[r2SCAN] Zr3MoN6 [Cmc21]: magnetic moment per formula unit = 0.00 μB
[r2SCAN+U] Cu3Zn3Te2O12 [I213]: magnetic moment per formula unit = 0.00 μB